DFT results

With PBEsol+DMFT, we obtain for CoAgNi4Ga2 (I4/mmm) a Sommerfeld constant of 25.776 mJ/(mol K²).

Calculations on ZrVMo (Imma) with PBEsol+DMFT at 600 K with a fixed double counting yield a percentage of magnetic-ion-derived states at the poorer edge of the DMFT gap E_g, reported as 0 if E_g is zero or set by a wide band of 0.00 % and an electronic heat capacity coefficient by DMFT of 10.5 mJ/(mol K²).